crystal; space group; theory; conduction-band effective mass [mₑ]
KTlBr2; P4/mmm; r²SCAN+rVV10; 0.35